DFT results

crystal  space group  system  functional  remark  result
monoclinic BaHfBi2O8  C2/m  -  r2SCAN  without LO-TO splitting  highest zone-center phonon 739 cm⁻¹
Sr2ZnBiAs  Cmc21  -  r2SCAN+rVV10 shifted to the HSE06 gap  -  refractive index at long wavelengths 3.17; electronic permittivity 10.1; refractive index at 589 nm 3.95; birefringence at long wavelengths 0.391; birefringence at 589 nm 0.278; onset of direct absorption at 1 per μm 1.46 eV
K3AsSe3  P213  -  r2SCAN+rVV10  -  highest phonon frequency 253 cm-1; highest longitudinal phonon frequency at gamma 253 cm-1; mean phonon frequency 119 cm-1; Debye temperature of the mean phonon frequency 228 K; widest phonon gap 60 cm-1; zero point energy 22.1 meV/atom
monoclinic Nb5C2  C2/c  -  r2SCAN  -  density 7.83 g/cm³; energy above competing phases 89 meV/atom; cohesive energy 7.19 eV/atom; states at Fermi level 0.55 per eV per atom
trigonal CrTeI  P3m1  -  r2SCAN+rVV10  -  shear modulus 15 GPa; Young's modulus 39 GPa
a-Al-Hf-Ti-O (cation ratio Al:Hf:Ti = 67:24:9)  -  -  r2SCAN+rVV10  a learned potential made the glass  density 5.200 g/cm³; Young's modulus 161 GPa; mean coordination of the cations 5.22; mean bond length 1.916 Å; formation energy -3.36 eV/atom
PbZrO3  R-3c  holes  r2SCAN + SOC  -  Seebeck coefficient at 900 K (doping 1e+18 per cm³) 728 μV/K; Seebeck coefficient at 900 K (doping 1e+19 per cm³) 530 μV/K; Seebeck coefficient at 900 K (doping 1e+20 per cm³) 334 μV/K; Seebeck coefficient at 900 K (doping 1e+21 per cm³) 155 μV/K
monoclinic Ag3Sc2InSe6  C2/m  -  RS-DDH  -  calculated band gap 1.93 eV
B2Cl3I3  Pm  at 4.5 GPa  r2SCANh  -  calculated smallest direct gap 3.539 eV
monoclinic InAlSe2  C2/c  -  r2SCAN + SOC  The undoped crystal's own electrons and holes change the coefficient by 10 μV/K or more up to 10¹⁸ per cm³ at 600 K and up to 10¹⁹ at 900 K, and the second set's often at heavier doping and lower temperature too. Those values, of which some even have their sign reversed, hang on the gap, and on giving electrons and holes the same relaxation time. r2SCAN usually makes a gap too narrow. HSE06 gives these bands a gap of 0.56 eV  undoped Seebeck coefficient (third, 300 K) 158 μV/K; undoped Seebeck coefficient (third, 600 K) 121 μV/K; undoped Seebeck coefficient (third, 900 K) 105 μV/K
orthorhombic PaMnSi  Pnma  -  r2SCAN  -  bulk modulus 102 GPa
PaSe2S  P21/m  -  r2SCAN+rVV10  -  field gradient Vzz (S) 1.66 ×10²¹ V/m²; field gradient's asymmetry (S) 0.39; quadrupole coupling size (S) 2.78 MHz; highest NQR line (S) 1.43 MHz
VPd3/Ge (110) Schottky junction  -  -  r2SCAN  -  interface energy 0.05 J/m²
trigonal Cu4Zn3Al2  P-3m1  -  r2SCAN  -  plasma frequency 8.02 eV; rms Fermi velocity 14.4 ×10⁵ m/s; resistivity times mean free path 11.2 ×10⁻¹⁶ Ω m²; lowest plasma frequency 7.53 eV; highest plasma frequency 8.26 eV; resistivity times mean free path along best axis 10.5 ×10⁻¹⁶ Ω m²
cubic LiCaRhH6  F-43m  -  r2SCAN  -  energy above hull 0.0 meV/atom; cohesive energy 3.14 eV/atom; density 3.05 g/cm³
rhombohedral Y2Fe17  R-3m  -  MACE-MPA-0 (machine-learned potential)  -  volume 13.7 Å³ per atom
orthorhombic In4As3P  Pmm2  -  HSE06 + SOC  -  undoped conductivity over relaxation time (900 K) 0.12 ×10¹⁸ per Ω m s
rhombohedral lanthanum cobalt manganese oxide  -  -  r2SCAN+U  -  percent change of axes for 1 percent of volume (a) 0.33; percent change of axes for 1 percent of volume (c) 0.34
orthorhombic Zn3MnO4  Pmmm  -  PBEsol+SOC  -  largest spin moment on one atom 4.316 μB; largest orbital moment on one atom, in size 0.002 μB
Ca2GaAlO5  Ima2  -  r2SCAN  -  field gradient Vzz (Ca) 2.06 ×10²¹ V/m²; field gradient's asymmetry (Ca) 0.48; quadrupole coupling size (Ca) 2.03 MHz; highest NQR line (Ca) 0.424 MHz; field gradient Vzz (Ga) -8.75 ×10²¹ V/m²; field gradient's asymmetry (Ga) 0.22
orthorhombic V3Zn  Cmmm  -  r2SCAN  -  hydrostatic bulk modulus 117 GPa
triclinic Na2Ni3O7  P-1  -  r2SCAN+U+rVV10  -  formation energy -1.06 eV per atom
wurtzite gallium(III) nitride  -  O_N–Zn_Ga pair  r2SCAN  -  binding energy (positive if they attract) (O_N(+1) + Zn_Ga(-1) → O_N–Zn_Ga(0)) 0.85 eV
2H β-gallium(II) selenide  -  point defect Br_Se  r2SCAN+rVV10 with HSE06 band edges  -  transition level above valence band (+1/0) 1.24 eV; transition level below conduction band (+1/0) 0.64 eV; transition level above valence band (0/-1) 1.32 eV; transition level below conduction band (0/-1) 0.56 eV
monoclinic GaAl2P3  Cc  -  HSE06  -  calculated smallest direct gap 2.651 eV; hole mass (harmonic mean over directions) 0.306 m_e
GdUH2I4  P-6m2  -  HSE06  -  calculated band gap 1.57 eV
CsCuZnSe2  Cmme  -  r2SCAN+rVV10  -  field gradient Vzz (Cs) -1.81 ×10²¹ V/m²; field gradient's asymmetry (Cs) 0.40; quadrupole coupling size (Cs) 0.150 MHz; highest NQR line (Cs) 0.032 MHz; field gradient Vzz (Cu) -9.82 ×10²¹ V/m²; field gradient's asymmetry (Cu) 0.31
Ba3Mn2PtO9  R-3m  (01-12) surface, ending in half a plane of O over Ba, from the bulk band edges  HSE06  -  surface electron affinity 2.39 eV
Nb8Tl  Fmmm  on the lattice of Nb8Al  SevenNet-l3i5 (machine-learned potential)  -  lowest optical phonon at the zone centre (negative if imaginary) 63.46 cm⁻¹
tetragonal Ir5Zn2SiB2  P4/mbm  -  r2SCAN  -  states at Fermi level with spin-orbit coupling 0.13 per eV per atom; cohesive energy with spin-orbit coupling 5.56 eV/atom
orthorhombic VNi  Cmmm  cell parameters taken from VRh  SevenNet-l3i5 (machine-learned potential)  -  lowest optical phonon at the zone centre (negative if imaginary) -59.93 cm⁻¹
rhombohedral Mn2Cr3GaS8  R-3m  -  rev-vdW-DF2  not the ground state  density of states within about 0.4 eV of the Fermi level 0.242 states/eV per atom; spin polarisation near the Fermi level 53.89 %; largest spin moment on one atom 4.049 μB